First-principles data

Calculations on Ni$_6$CoMgH$_2$ (space group Fm-3m, No. 225) with DFT-r2SCAN yield a theoretical density of 7.80 g/cm^3, a signed distance to the hull of all other phases (positive above) of 81 meV/atom, a cohesive energy (E$_{coh}$) of 3.93 eV/atom and an electronic DOS g(E$_F$) of 0.71 per eV per atom.